tetragonal ThOSe(001)/cubic Si(100); r2SCAN+rVV10; W_sep: 0.827 J m⁻²; shortest interfacial contact distance: 2.58 Å; interface dipole: -0.169 eV
pyroxene-type BiGaO₃(010)/hexagonal WS₂(0001); r2SCAN+rVV10; W_sep: 0.233 J m⁻²; shortest interfacial contact distance: 3.47 Å; interface dipole: -0.0858 eV
cubic YN(100)/tetragonal BaO₂(001); r2SCAN+rVV10; W_sep: 0.54 J m⁻²; shortest interfacial contact distance: 2.82 Å; interface dipole: 0.47 eV
orthorhombic K₂PtS₂(001)/matlockite-type BaHCl(001); r2SCAN+rVV10; W_sep: 0.23 J m⁻²; shortest interfacial contact distance: 3.12 Å; interface dipole: -0.51 eV
Fm-3m Pb(110) on Pbcm TlF(100); r2SCAN+rVV10 (remark: this method failed a lab check: work of separation); W_sep: 0.324 J m⁻²
monoclinic HfO₂(10-1)/monoclinic Te₂O₅(001); r2SCAN+rVV10; W_sep: 1.29 J m⁻²; shortest interfacial contact distance: 1.94 Å; interface dipole: -1.35 eV
trigonal Ge₂As₂Te₅(0001)/cubic Ge(111); r2SCAN+rVV10; W_sep: 0.982 J m⁻²; shortest interfacial contact distance: 3.24 Å; interface dipole: -0.503 eV
tetragonal Sr₂Nb₅O₉(001)/hexagonal NbB₂(0001), fit 3; r2SCAN+rVV10; W_sep: 2.08 J m⁻²; shortest interfacial contact distance: 2.80 Å; work function difference (Sr₂Nb₅O₉ minus NbB₂): -4.63 eV